According to a learned potential (on structures that it relaxed and DFT didn't), orthorhombic Ba1 Ca1 Ge1 (Pnma) (ion: Ca, by: vacancy, directions: 1) has a ML-potential V_Ca hopping barrier E_mig for the easiest percolating pathway of 1.11 eV.